Calculated properties

At the DFT (r2SCAN) level, orthorhombic ThRu$_{2}$SiC in #63 shows a total magnetic moment per atom of 0.00 Bohr magnetons per atom.
At the DFT (r2SCAN) level, hexagonal Ca$_{3}$Au$_{3}$InAs$_{2}$ in #189 shows a total magnetic moment per atom of 0.00 Bohr magnetons per atom.